Computed values

orthorhombic InGaPAs (space group Pmm2, No. 25) by PET-OMAD-S (machine-learned potential) → cell volume V 96.00 Å³, number of formula units Z 1
zinc-blende ScN (space group F-43m) by r²SCAN → cell volume V 116.6 Å³, number of formula units Z 4
La4PtGa3 (space group Pmm2) by r²SCAN → cell volume V 217.5 Å³, number of atoms in the cell 8
Co2GaGe (space group Fm-3m) by LDA → cell volume V (16 atoms) 181.7 Å³
monoclinic Li₄TaBiNb₂O₁₂ (space group C2, No. 5) by SevenNet-0 (machine-learned potential) → cell volume V (40 atoms) 516.9 Å³
Sr3MgSiP4 (space group C2) by r²SCAN → cell volume V (Z = 4) 913.0 Å³, volume per atom 25.36 Å³
orthorhombic V₂N (space group Pbcn, No. 60) by r²SCAN → cell volume V 123.8 Å³, number of formula units Z 4
YHfN2 (space group R-3m) by LDA → cell volume V (hexagonal axes) 148.1 Å³, number of formula units Z 3
tetragonal ScTi₂Ga₄ (space group I4/mmm, No. 139) by PET-OMAD-S (machine-learned potential) → cell volume V 229.2 Å³, number of atoms in the cell 14
orthorhombic ScTaRu (space group Pmmm, No. 47) by GGA-PBEsol → cell volume V (12 atoms) 200.8 Å³, volume per atom 16.73 Å³
orthorhombic Mg₄Sn₃ (space group Immm, No. 71) by r²SCAN → cell volume V (14 atoms) 325.9 Å³
rhombohedral Cu₃NO₃Se (space group R3c, No. 161) by GGA-PBEsol → cell volume V (hexagonal axes) 608.5 Å³, number of formula units Z 6
tetragonal Rh₄IrPtAl₆ (space group P4/mmm, No. 123) by PET-OMat-S (machine-learned potential) → cell volume V (Z = 1) 165.1 Å³
tetragonal GeZr₂O₆ (space group I4/mmm, No. 139) by GGA-PBE → cell volume V (Z = 2) 192.7 Å³
tetragonal Nb₄Pt₅Pd (space group P4/mmm, No. 123) by PET-MAD-S 1.6 (machine-learned potential) → cell volume V 160.5 Å³, number of formula units Z 1
Cr3C2 (space group Cmcm) by r2SCAN+rVV10 → cell volume V 181.6 Å³, number of formula units Z 4, volume per atom 9.080 Å³